Calculations on the Sr center in 10-nm-thick Ga20In16N36 with HSE06 configuration-coordinate curves, with band edges from PBE+U shifted to HSE06 yield an electron capture barrier height of 0.151 eV.